DFT results

compound & space group & method & result \\
\hline
Sr2MnRhO6 & I4/m & r²SCAN+U & magnitude of the Mn quadrupole coupling constant 5.19 MHz; highest pure quadrupole resonance frequency of manganese 1.56 MHz; EFG Vzz (Rh) 0.81 ×10²¹ V/m²; asymmetry parameter η of the Rh EFG tensor 0.00 \\
TiVZn2 & P4/mmm & DFT (r2SCAN) & magnitude of the V quadrupole coupling constant 0.344 MHz; highest pure quadrupole resonance frequency of vanadium 0.070 MHz; EFG Vzz (Zn) -5.05 ×10²¹ V/m²; asymmetry parameter η of the Zn EFG tensor 0.19; magnitude of the Zn quadrupole coupling constant 14.9 MHz; highest pure quadrupole resonance frequency of zinc 4.43 MHz \\
Mn2Pd8Al & C2/m & DFT (r2SCAN) & magnitude of the Al quadrupole coupling constant 2.74 MHz; highest pure quadrupole resonance frequency of aluminum 0.778 MHz \\
Na8OBr3Cl3 & R-3m & r²SCAN+rVV10 & magnitude of the Br quadrupole coupling constant 25.9 MHz; highest pure quadrupole resonance frequency of bromine 14.7 MHz; EFG Vzz (Cl) 1.01 ×10²¹ V/m²; asymmetry parameter η of the Cl EFG tensor 0.75; magnitude of the Cl quadrupole coupling constant 2.00 MHz; highest pure quadrupole resonance frequency of chlorine 1.09 MHz \\